| compound | space group | theory | remark | theoretical TASK lowest direct band gap minus fundamental band gap [eV] |
|---|---|---|---|---|
| SrNd2Ga2O7 | P42/mnm | TASK | 4f levels left out | 0.00 |
| monoclinic Ge2SiAs3 | #12 | TASK | - | 0.37 |
| InAlP2 | I-42d | TASK | - | 0.00 |
| monoclinic Li2ZnGeO4 (lithium zinc orthogermanate) | #7 | TASK | - | 0.00 |